r2SCAN gives CeTaC₂ [Pnma] a cell volume V of 229.0 Å³ and a number of atoms in the cell of 16.
PBEsol gives AgIn₂Sn [P4mm] a cell volume V (4 atoms) of 92.42 Å³.